crystal  symmetry  theory  remark  cell volume V (10 atoms) [Å³]
Ca2TiSnO6  Pmm2, no. 25  rigid-ion Morse (force field)  doubtful  121.9